| formula | space group | method | result |
|---|---|---|---|
| C$_{12}$H$_{12}$CrO$_6$ | R3c | r2SCAN+rVV10 | V$_{zz}$(Cr) 5.05 ×10²¹ V/m²; chromium electric field gradient (EFG) asymmetry parameter 0.00; absolute value of eQV_zz/h at the chromium nucleus 18.3 MHz; Cr NQR frequency ν$_{NQR}$ (highest line) 9.16 MHz |
| Sc$_5$RhZn$_4$ | P4/mmm | r²SCAN | V$_{zz}$(Rh) -2.26 ×10²¹ V/m²; rhodium electric field gradient (EFG) asymmetry parameter 0.00 |
| In$_3$AsO$_7$ | C222$_1$ | r²SCAN | V$_{zz}$(As) 5.59 ×10²¹ V/m²; arsenic electric field gradient (EFG) asymmetry parameter 0.00; absolute value of eQV_zz/h at the arsenic nucleus 42.0 MHz; As NQR frequency ν$_{NQR}$ (highest line) 21.0 MHz |
| C$_{14}$H$_{20}$FNOS | P2$_1$ | r2SCAN+rVV10 | V$_{zz}$(F) 27.3 ×10²¹ V/m²; fluorine electric field gradient (EFG) asymmetry parameter 0.17 |
| Ni$_{15}$RhZn$_4$ | P4/mmm | r²SCAN | V$_{zz}$(Rh) -1.25 ×10²¹ V/m²; rhodium electric field gradient (EFG) asymmetry parameter 0.00 |
| FeGeOTe | P4/nmm | r²SCAN | V$_{zz}$(Fe) 5.98 ×10²¹ V/m²; iron electric field gradient (EFG) asymmetry parameter 0.04; V$_{zz}$(Ge) -4.17 ×10²¹ V/m²; germanium electric field gradient (EFG) asymmetry parameter 0.02; absolute value of eQV_zz/h at the germanium nucleus 19.8 MHz; Ge NQR frequency ν$_{NQR}$ (highest line) 3.29 MHz |
| La$_4$SnTe$_2$Se | P2/m | r2SCAN+rVV10 | V$_{zz}$(Sn) 1.17 ×10²¹ V/m²; tin electric field gradient (EFG) asymmetry parameter 0.49; V$_{zz}$(Se) -2.11 ×10²¹ V/m²; selenium electric field gradient (EFG) asymmetry parameter 0.10 |
| Cs2CrIF6 | I4/mmm | r2SCAN+U | V$_{zz}$(Cs) 1.88 ×10²¹ V/m²; cesium electric field gradient (EFG) asymmetry parameter 0.00; absolute value of eQV_zz/h at the cesium nucleus 0.156 MHz; Cs NQR frequency ν$_{NQR}$ (highest line) 0.033 MHz; V$_{zz}$(Cr) 9.74 ×10²¹ V/m²; chromium electric field gradient (EFG) asymmetry parameter 0.00 |
| CaNiCoF$_6$ | P4$_2$nm | r2SCAN+U | V$_{zz}$(Ca) 2.36 ×10²¹ V/m²; calcium electric field gradient (EFG) asymmetry parameter 0.03; absolute value of eQV_zz/h at the calcium nucleus 2.33 MHz; Ca NQR frequency ν$_{NQR}$ (highest line) 0.499 MHz; V$_{zz}$(Ni) -1.07 ×10²¹ V/m²; nickel electric field gradient (EFG) asymmetry parameter 0.24 |
| Cs3SnF7 | P4/mbm | r²SCAN | V$_{zz}$(Sn) 1.70 ×10²¹ V/m²; tin electric field gradient (EFG) asymmetry parameter 0.37 |
| RuNa<sub>3</sub>Cl<sub>7</sub> | Cm | r2SCAN+rVV10 | V$_{zz}$(Ru) 19.9 ×10²¹ V/m²; ruthenium electric field gradient (EFG) asymmetry parameter 0.23; absolute value of eQV_zz/h at the ruthenium nucleus 222 MHz; Ru NQR frequency ν$_{NQR}$ (highest line) 65.9 MHz |
| V12Zn3Si | Pmmm | r²SCAN | V$_{zz}$(Si) 0.77 ×10²¹ V/m²; silicon electric field gradient (EFG) asymmetry parameter 0.97 |